Computed values

## LiPF6 [No. 148]
DFT (r2SCAN) results
magnetic moment: 0.00 μB per formula unit